{"formula": "Na2TaBiO6", "sg": "R3", "xc": "PET-MAD-S 1.6 (machine-learned potential)", "unit cell volume (hexagonal axes) [Å³]": 370.9, "number of atoms in the cell": 30}
{"formula": "Zn3S2Te", "sg": "P3m1", "xc": "r2SCAN meta-GGA", "conventional cell volume (6 atoms) [Å³]": 134.5}
{"formula": "TaCo2Ni", "sg": "R-3m", "xc": "r2SCAN meta-GGA", "cell volume V (hexagonal axes) [Å³]": 426.2, "number of formula units Z": 9}
{"formula": "SnGe", "sg": "F-43m", "xc": "r2SCAN meta-GGA", "unit cell volume [Å³]": 230.2, "number of atoms in the cell": 8}
{"formula": "In2NP", "sg": "Pmc21", "xc": "PET-MAD-S 1.6 (machine-learned potential)", "cell volume V (Z = 2) [Å³]": 160.8}
{"formula": "PtCu2", "sg": "C2/m", "xc": "EAM (force field)", "cell volume V (Z = 4) [Å³]": 146.3, "volume per atom [Å³]": 12.19}
{"formula": "TaWSe4", "sg": "P-6m2", "xc": "rev-vdW-DF2", "volume of the conventional unit cell [Å³]": 128.1, "number of formula units Z": 1}
{"formula": "CuSe3Br", "sg": "Pmna", "xc": "AM05", "volume of the unit cell (Z = 4) [Å³]": 529.2}
{"formula": "HfB", "sg": "Cmcm", "xc": "r2SCAN meta-GGA", "unit-cell volume [Å³]": 103.3, "number of formula units Z": 4}
{"formula": "MgZr2H6", "sg": "P-3m1", "xc": "DFT (PBE)", "unit cell volume [Å³]": 81.81, "number of atoms in the cell": 9}
{"formula": "MnFe6", "sg": "C2/m", "xc": "SevenNet-l3i5 (machine-learned potential)", "remark": "not the ground state", "cell volume [Å³]": 151.2, "number of atoms in the cell": 14}
{"formula": "NiPd3Cu2Sn2", "sg": "Pmmm", "xc": "HSEsol+SOC", "unit cell volume (16 atoms) [Å³]": 230.4}
{"formula": "UAsTe", "sg": "I4/mmm", "xc": "DFT-LDA", "cell volume V (Z = 4) [Å³]": 276.4}
{"formula": "Ca4Ag2Ga", "sg": "R-3m", "xc": "r2SCAN meta-GGA", "volume of the unit cell (hexagonal axes) [Å³]": 588.4, "number of atoms in the cell": 21, "volume per atom [Å³]": 28.02}
{"formula": "LaCa6", "sg": "R-3", "xc": "DFT (PBEsol)", "unit cell volume (hexagonal axes, Z = 3) [Å³]": 823.6}
{"formula": "Cs2TeO4", "sg": "I-42m", "xc": "r²SCAN+D3(BJ)-ATM", "volume of the conventional unit cell [Å³]": 464.4, "number of formula units Z": 2}
{"formula": "Mg7Sb", "sg": "P-6m2", "xc": "DFT (PBEsol)", "volume of the conventional unit cell [Å³]": 179.8, "number of formula units Z": 1}
{"formula": "RbTbS2", "sg": "R-3m", "xc": "DFT (PBEsol)", "volume of the conventional unit cell (hexagonal axes, Z = 3) [Å³]": 319.7}
{"formula": "RbBaNiF7", "sg": "Cc", "xc": "r²SCAN+U", "cell volume (40 atoms) [Å³]": 618.8}
{"formula": "Ba2Mg2Pd", "sg": "C2/c", "xc": "r2SCAN meta-GGA", "conventional cell volume (20 atoms) [Å³]": 665.0}
{"formula": "Ba2CaTi3O9", "sg": "Amm2", "xc": "r2SCAN meta-GGA", "volume of the unit cell (30 atoms) [Å³]": 375.3}
{"formula": "UNpFeIr", "sg": "F-43m", "xc": "r2SCAN meta-GGA", "cell volume [Å³]": 270.6, "number of formula units Z": 4, "volume per atom [Å³]": 16.91}
{"formula": "RbBaP", "sg": "F-43m", "xc": "AFQMC", "cell volume [Å³]": 460.4, "number of atoms in the cell": 12}
{"formula": "Mn6FeCo5", "sg": "Immm", "xc": "DFT (PBEsol)", "unit cell volume [Å³]": 264.3, "number of atoms in the cell": 24}
{"formula": "HgTe2I", "sg": "Pmma", "xc": "DFT (PBEsol)", "volume of the unit cell [Å³]": 259.9, "number of formula units Z": 2}
{"formula": "Zr2MoGe6", "sg": "C222", "xc": "r2SCAN meta-GGA", "unit cell volume [Å³]": 305.9, "number of formula units Z": 2}
{"formula": "Mg2CdZnS4", "sg": "Cm", "xc": "r2SCAN meta-GGA", "cell volume (16 atoms) [Å³]": 360.7}
{"formula": "Sr5Pd2Ge", "sg": "I4/mcm", "xc": "r2SCAN meta-GGA", "unit-cell volume (Z = 4) [Å³]": 1014, "volume per atom [Å³]": 31.70}
{"formula": "Mg2Ir2P", "sg": "P4/mbm", "xc": "PET-OMat-S (machine-learned potential)", "cell volume V [Å³]": 164.0, "number of formula units Z": 2, "volume per atom [Å³]": 16.40}
{"formula": "Mg2Ti4CN", "sg": "P-3m1", "xc": "DFT (PBEsol)", "cell volume (8 atoms) [Å³]": 118.1}
{"formula": "orthorhombic perovskite KNbO3", "xc": "r²SCAN+rVV10", "volume of the conventional unit cell (Z = 2) [Å³]": 128.6}
{"formula": "CNCl", "sg": "Pmmn", "xc": "optB86b-vdW", "unit cell volume [Å³]": 117.4, "number of atoms in the cell": 6}